Computed values

Within r2SCAN+rVV10, LiCuCO$_{3}$ (space group Cmcm) is found to have a magnetic moment of 0.00 μB per formula unit.

Within r2SCAN, cryolite-type Na$_{3}$CuF$_{6}$ is found to have a magnetic moment per formula unit of 2.0 μB.

Within r2SCAN, BaNi$_{2}$As$_{4}$ (space group I4/mmm) is found to have a net magnetic moment of 0.00 μB/formula unit.

Pt$_{2}$Co$_{3}$Rh (space group Pmm2) was studied in LDA (remark: another spin order may be lower), where its total magnetic moment equals 6.58 μB/formula unit.

Within r2SCAN, Fe$_{2}$CoNi$_{3}$ (space group P$\bar{3}$m1) (remark: another spin order may be lower) is found to have a magnetic moment of 9.30 μB/formula unit.

LiFeP (space group P4/nmm) was studied in PBE, where its total spin moment per formula unit equals 0.00 μB.

Within vdW-DF-cx, beta-iron(II) sulphate (remark: in its own antiferromagnetic order) is found to have a magnetic moment of 0.00 μB per formula unit.

Cr$_{2}$Ti$_{2}$CN$_{3}$ (space group P4/mmm) was studied in r2SCAN, where its total magnetic moment equals 0.11 μB/formula unit.

erbium ferrite (space group Pnma) was studied in BLYP (remark: in its own antiferromagnetic order; 4f moments left out), where its total spin moment equals 0.00 μB/formula unit.

Rb$_{2}$MoBr$_{5}$I (space group I4mm) was studied in r2SCAN (remark: other calculations of this phase find no net moment), where its total magnetic moment equals 2.00 μB/formula unit.

Within r2SCAN, barium diuranate (space group I4$_{1}$/amd) is found to have a magnetic moment per formula unit of 0.00 μB.

CaTeF$_{6}$ (space group R3m) was studied in r2SCAN0, where its total magnetic moment per formula unit equals 0.00 μB.

Within r2SCAN, Ni$_{2}$Pt$_{2}$As$_{5}$ (space group P$\bar{6}$m2) is found to have a total magnetic moment of 0.00 μB per formula unit.

Within r2SCAN, Ba$_{2}$CoS$_{3}$ (space group Pnma) is found to have a total magnetic moment of 0.00 μB per formula unit.

Within r2SCAN, V$_{4}$Co$_{3}$Ru (space group Im$\bar{3}$m) (remark: another spin order may be lower) is found to have a total spin moment of 6.69 μB/formula unit.

Within r2SCAN, Sc$_{8}$ZrN$_{6}$ (space group R$\bar{3}$) is found to have a total magnetic moment of 0.00 μB per formula unit.

Within r2SCAN+U, CoGeTeO$_{6}$ (space group P4$_{2}$nm) is found to have a net moment m per formula unit of 0.00 μ_B.

TlGa$_{3}$Al$_{4}$I$_{16}$ (space group P2) was studied in r2SCAN, where its total spin moment per formula unit equals 0.00 μB.

Within r2SCAN, Sc$_{2}$V$_{4}$In$_{3}$C$_{3}$ (space group C2/c) is found to have a total spin moment of 0.00 μB/formula unit.

FePt6Pd (space group P4/mmm) was studied in WC, where its total magnetic moment per formula unit equals 4.44 μB.

Within r2SCAN, Ba2YGaO5 (space group P21/c) is found to have a magnetic moment per formula unit of 0.00 μB.

Within BEEF-vdW, Mn$_{3}$Pd (space group P$\bar{4}$m2) is found to have a magnetic moment of 0.00 μB per formula unit.

Within r2SCAN, EuAl (space group Pmmn) is found to have a total magnetic moment of 7.3 μB/formula unit.

Within r2SCAN, BaIrRhCu (space group R3m) is found to have a total spin moment of 0.97 μB per formula unit.

Ti$_{2}$TaVSe$_{8}$ (space group Cmm2) was studied in PBE (remark: another spin order may be lower), where its net moment m per formula unit equals 1.63 μ_B.

Within r2SCAN, M'-fergusonite holmium orthotantalate (remark: 4f moments left out) is found to have a magnetic moment per formula unit of 0.00 μB.

Within r2SCAN, Nb$_{2}$PSe$_{2}$ (space group P2$_{1}$/m) (remark: the magnetic order is undecided) is found to have a magnetic moment per formula unit of 0.00 μB.

CaPtCd$_{2}$ (space group Cmcm) was studied in r2SCAN, where its net magnetic moment equals 0.00 μB per formula unit.

HfO2 (space group P-3m1) was studied in r2SCAN, where its magnetic moment per formula unit equals 0.00 μB.

Within PBEsol, CoNi$_{2}$ (space group Immm) is found to have a magnetic moment per formula unit of 2.95 μB.

Within r2SCAN, MgZr$_{3}$N (space group Pm$\bar{3}$m) is found to have a total spin moment per formula unit of 0.00 μB.

Y2HfS5 (space group Pnma) was studied in r2SCAN+rVV10, where its total spin moment equals 0.00 μB per formula unit.